Simulation summary

According to the study of a defect (r²SCAN, against HSE06's band edges), a Co_Al center in ordered AlSb0.125As0.875 (F-43m, No. 216) has a defect's formation energy in mid-gap, under the growth that favours it of 1.93 eV and a defect's formation energy in mid-gap on its cheapest site, under the growth that favours it of 1.93 eV. According to the study of a defect (r²SCAN, against HSE06's band edges, with one trapped carrier's self-interaction removed), a N_O center in Ag2Au3Sc5O10 (C2/m, No. 12) has a defect's formation energy in mid-gap, under the growth that favours it of 4.30 eV. According to the study of a defect (r²SCAN+rVV10, against HSE06's band edges, with one trapped carrier's self-interaction removed), a N_O center in Zr3TiSn4O12 (R-3, No. 148) has a defect's formation energy in mid-gap, under the growth that favours it of 1.48 eV. According to the study of a defect (r²SCAN+rVV10, against HSE06's band edges), an In_Hg center in Hg2Cd3SeS4 (I-4m2, No. 119) has a defect's formation energy in mid-gap, under the growth that favours it of -0.31 eV and a defect's formation energy in mid-gap on its cheapest site, under the growth that favours it of -0.31 eV. At the the study of a defect (r²SCAN+rVV10, against HSE06's band edges) level, a C_i center in MgHgZn2Se4 (I-42m, No. 121) shows a defect's formation energy in mid-gap, under the growth that favours it of 5.12 eV and an interstitial's formation energy in mid-gap, from its element of 5.12 eV.